DFT results

NbW3O8 (Imm2, #44) / r²SCAN+U / total spin moment: 0.00 μB per formula unit
Ba2Pt2Si (Immm, #71) / r2SCAN / total spin moment: 0.00 μB per formula unit
Cs2CuO3 (C2/m, #12) / r2SCAN / total spin moment: 0.00 μB per formula unit
CsLiGd2O4 (Cmcm) / r2SCAN / total spin moment: 0.00 μB per formula unit
Mn4SeTe3 (P-6m2, #187) / PBE (remark: not the ground state) / total spin moment: 15.76 μB per formula unit
MgNiSi2O6 (P21/c, #14) / r²SCAN+U / total spin moment: 0.00 μB per formula unit
CaAg2HgCl6 (R-3, #148) / r²SCAN+rVV10 / total spin moment: 0.00 μB per formula unit
SrCa5O6 (C2/m) / HSE06 / total spin moment: 0.00 μB per formula unit
CsTaO3 (R3m) / r2SCAN / total spin moment: 0.00 μB per formula unit
Co3NiSi8 (Pm-3m, #221) / revTPSS / total spin moment: 0.00 μB per formula unit
brannerite-type CdV2O6 / r2SCAN / total spin moment: 0.00 μB per formula unit
GdO2 (Fm-3m, #225) / HSE06 (remark: another spin order may be lower) / total spin moment: 6.0 μB per formula unit